Compound & Symmetry & Case & Theory & Remark & Result \\
\hline
K$_{2}$Li$_{3}$MnO$_{4}$ & #2 & - & r2SCAN+U & - & enthalpy of formation -1.88 eV atom⁻¹ \\
La$_{6}$NbNi & #129 & - & r2SCAN & - & density 6.26 g/cc; cohesion energy 4.35 eV atom⁻¹; DOS(E$_{F}$) 1.07 per eV per atom \\
Sr$_{2}$Cu$_{2}$CoO$_{2}$Se$_{2}$ & #139 & - & r2SCAN & - & Sr RMS displacement per axis at 298 K 0.089 Å; Cu RMS displacement per axis at 298 K 0.152 Å; Co RMS displacement per axis at 298 K 0.102 Å; O RMS displacement per axis at 298 K 0.097 Å; Se RMS displacement per axis at 298 K 0.102 Å \\
C$_{24}$H$_{20}$AsI & #82 & - & HSE06 & - & calculated smallest direct gap 3.11 eV; calculated E$_{gap}$ with SO coupling 2.83 eV; calculated lowest direct energy gap with spin–orbit effects 2.83 eV \\
C$_{10}$H$_{12}$N$_{4}$O$_{4}$ & #4 & - & r2SCAN+rVV10 & - & m$_{e}$* 10.00 m₀ \\
Nb$_{6}$Mo$_{5}$W & #44 & - & PET-MAD-S 1.6 (machine-learned potential) & - & Hill shear modulus 50.58 GPa; Hill Young's modulus E$_{H}$ 136.2 GPa; highest Γ-point phonon frequency of the simulation cell 206.8 cm⁻¹; mixing energy relative to NbW and NbMo in the Fd$\bar{3}$m structure 1.342 meV per atom; ν$_{VRH}$ 0.347; aggregate compressional wave velocity V$_{P}$ 4.630 km s⁻¹ \\
SrAs & P-6m2 & - & r2SCAN+rVV10 shifted to the HSE06 gap & - & calculated energy difference ΔE (absorption onset minus band gap) 1.48 eV; photon energy at which the direct absorption coefficient reaches 10 μm⁻¹ 2.22 eV; absorption coefficient at 589 nm from direct transitions 2.0 per μm; limiting efficiency of a 0.5-micrometre-thick solar cell based on the direct absorption spectrum 4.7 % \\
KFeSeS & #5 & - & HSE06 & - & calculated electronic band gap 2.16 eV \\
LaMg$_{9}$Pd$_{3}$ & #12 & - & r2SCAN & - & imaginary part of the dielectric constant due to interband transitions at 3 eV 7.5; imaginary part of the dielectric constant due to interband transitions at 5 eV 3.5 \\
RbK2NaBr4 & P2/m & +3% biaxial strain in the (001) plane & r2SCAN & - & lowest q = 0 optical phonon frequency ν$_{opt}$ (minus sign if imaginary) 36.92 cm⁻¹; average high-frequency dielectric constant 2.467; n$_{∞}$ (orientational average) 1.571 \\
Zr$_{2}$NiCu(001) & #11 & 11.9 Å thick layer & LDA & - & calculated electronic band gap 0.00 eV \\
UO2(IO3)2 & P21/c & - & r2SCAN & without LO-TO splitting & highest-frequency Γ mode without LO–TO splitting 909 cm⁻¹ \\
MgAl$_{2}$O$_{4}$(100) (Fd$\bar{3}$m)/CaSe(100) (Fm$\bar{3}$m) interface & - & - & r2SCAN+rVV10 & - & shortest film–substrate distance 2.15 Å \\
Ag$_{2}$GeTeS$_{2}$ & #44 & $\mathrm{S_{Ge}}$, in the growth regime where the defect forms most readily & r2SCAN+rVV10 with HSE06 band edges & - & formation energy in the +1 charge state with the Fermi level at the valence band maximum 2.01 eV; formation energy in the 0 charge state with the Fermi level at the valence band maximum 2.05 eV; formation energy in the -1 charge state with the Fermi level at the valence band maximum 2.88 eV; formation energy in the -2 charge state with the Fermi level at the valence band maximum 4.07 eV \\
LaCu$_{3}$Ru$_{4}$O$_{12}$ & #204 & - & r2SCAN & - & vibrational free energy at 50 K 63 meV per atom; vibrational free energy at 100 K 62 meV per atom; vibrational free energy at 200 K 54 meV per atom; vibrational free energy at 298 K 38 meV per atom; vibrational free energy at 600 K -47 meV per atom; vibrational free energy at 1000 K -216 meV per atom \\
Ba$_{2}$SnOF$_{6}$ & #9 & - & r2SCAN & - & P$_{sp}$ 29.9 μC/cm2; upper-bound estimate of the polarization reversal barrier E$_{b}$ 104 meV per atom; polar well depth ΔE per atom (upper bound) 25.8 meV per atom; intrinsic coercive field E$_{c}$ (upper bound) 101 MV/cm; energy of the nonpolar reference structure relative to the polar phase 96.1 meV per atom \\
SrCuGa & #129 & - & MACE-MPA-0 (machine-learned potential) & - & bulk elastic modulus 19 GPa \\
Y2Ni5C3 & P4/mbm & - & r2SCAN & - & average Bader volume per Y atom 14.3 Å^3; average Bader volume per Ni atom 13.7 Å^3; average Bader volume per C atom 9.9 Å^3 \\
NbPd$_{14}$In & #123 & - & r2SCAN & - & unscreened Drude plasma energy 3.88 eV; minimum Drude plasma frequency over polarization directions 3.52 eV; −ε$_{1}$/ε$_{2}$ at 633 nm 0.55; solar absorptivity of the opaque material 31 %; daylight transmittance of a 10 nm film 17 %; spectral extent of optical hyperbolicity 0.00 eV \\
MnF$_{2}$(100) (P4$_{2}$/mnm) on InGaP$_{2}$(100) (P$\bar{4}$m2) [zincblende (110)] & - & - & r2SCAN+rVV10 with HSE06 band edges & - & hole barrier from MnF$_{2}$ into InGaP$_{2}$ -1.06 eV; electron barrier from InGaP$_{2}$ into MnF$_{2}$ 1.98 eV \\
HfS$_{2}$ & #164 & - & r2SCAN & - & volume 23.6 A^3/atom \\
Na2Mg(SeO4)2·2H2O & P-1 & at 300 K & r2SCAN & - & median group speed of heat-conducting phonon modes 2.7 km s⁻¹; κ-weighted median phonon relaxation time 3.5 ps \\
VRu$_{2}$Ir$_{6}$ & #12 & - & r2SCAN & - & electronic DOS at the Fermi energy 0.95 per eV per atom \\
BaAg$_{2}$TiSe$_{3}$S & #1 & n-type conduction & r2SCAN with spin–orbit coupling & The undoped crystal's own electrons and holes change the coefficient by 10 μV/K or more up to 10¹⁸ per cm³ at 600 K and up to 10¹⁹ at 900 K, and the second set's often at heavier doping and lower temperature too. Those values, of which some even have their sign reversed, hang on the gap, and on giving electrons and holes the same relaxation time. r2SCAN usually makes a gap too narrow. HSE06 gives these bands a gap of 1.33 eV & thermoelectric power at 900 K and a carrier density of 1e+18 cm⁻³ 188 uV/K; thermoelectric power at 900 K and a carrier density of 1e+19 cm⁻³ -424 uV/K; thermoelectric power at 900 K and a carrier density of 1e+20 cm⁻³ -352 uV/K; thermoelectric power at 900 K and a carrier density of 1e+21 cm⁻³ -171 uV/K \\
FeO & Fm-3m & on the r2SCAN+U structure & PBE0 & - & calculated electronic band gap 2.98 eV \\
Al2Ga2As3Sb & Amm2 & - & WC & - & enthalpy of formation -0.29 eV atom⁻¹ \\
Yb$_{4}$Rh$_{7}$Sb$_{6}$ & #229 & $\mathrm{Co_{Rh}}$ (6-fold site), on 1 of 14 sublattice sites & r2SCAN+rVV10 & doubtful & net spin magnetic moment per cell 1.269 μ_B \\
HgMnS$_{2}$ & #166 & - & r2SCAN & has imaginary modes; may be too low, without LO-TO splitting & maximum phonon wavenumber 378 cm⁻¹ \\
YPd$_{3}$Ge$_{2}$ & #12 & - & r2SCAN & - & nearest-neighbour Pd–Ge distance 2.41 Å; nearest-neighbour Y–Pd distance 3.06 Å; nearest-neighbour Y–Ge distance 3.07 Å \\
GaVO2 & R-3m & (0001) surface, ending in half a plane of Ga over O & r2SCAN & - & E$_{surf}$ 0.62 J/m2 \\
TiZnSb & P4/nmm & - & r2SCAN & - & electronic DOS at the Fermi energy 0.40 per eV per atom \\
TeSe$_{2}$ & #12 & - & r2SCAN+D3(BJ) & - & a-axis length 8.017 Å; unit-cell parameter b 3.944 Å; c-axis length 5.343 Å; density 5.618 g/cc; average nearest-neighbour interatomic distance 2.546 Å; mean separation ⟨d⟩ between tellurium and its 4 closest neighbors 2.841 Å \\